Computed values

r2SCAN with HSE06 band edges run on Al3Ba/a-Al2O3 stack (remark: a learned potential made the glass; doubtful) finished: hole Schottky barrier = 5.054 eV
r2SCAN with hybrid band edges run on 4H-SiC covered by a-Hf0.8Y0.2O1.38N0.35 (remark: a learned potential made the glass) finished: VBO (barrier for holes) = 1.186 eV
r2SCAN with HSE06 band edges run on largely disordered BeIr/a-HfO2 stack, with 4.5 O/nm² at the interface (remark: a learned potential made the glass; doubtful) finished: hole Schottky barrier = 3.332 eV
r2SCAN with HSE06 band edges run on Rh3Sn/a-SiO2 stack (remark: a learned potential made the glass; doubtful) finished: hole Schottky barrier = 4.75 eV
r2SCAN with HSE06 band edges run on Hf3Tl/a-Al2O3 stack (remark: a learned potential made the glass; doubtful) finished: hole Schottky barrier = 4.49 eV
r2SCAN with hybrid band edges run on amorphous Ti0.7Si0.3O2 on GaN (remark: a learned potential made the glass) finished: VBO (barrier for holes) = 1.483 eV
r2SCAN with HSE06 band edges run on crystalline Mo3Ta/a-Al2O3 stack, with 4.5 O/nm² at the interface (remark: a learned potential made the glass; doubtful) finished: hole Schottky barrier = 3.722 eV
r2SCAN with HSE06 band edges run on crystalline Hf3Zr on amorphous Al2O3 with 7 O/nm² between them (remark: a learned potential made the glass; doubtful) finished: hole Schottky barrier = 4.833 eV